First-principles data

With r2SCAN, we obtain for glassy Zr-Ni-P-Ta (9 at.% Ni, 8 at.% P and 6 at.% Ta, balance Zr) (remark: a learned potential made the glass; this method failed its lab check) a total thermal conductivity at 300 K of 5.10 W/(m K), an electronic thermal conductivity at 300 K of 4.57 W/(m K) and a vibrational thermal conductivity at 300 K of 0.54 W/(m K).
With r2SCAN, we obtain for amorphous Zr63Ti27Al10 (remark: a learned potential made the glass; this method failed its lab check) a total thermal conductivity at 300 K of 5.10 W/(m K), an electronic thermal conductivity at 300 K of 4.49 W/(m K) and a vibrational thermal conductivity at 300 K of 0.60 W/(m K).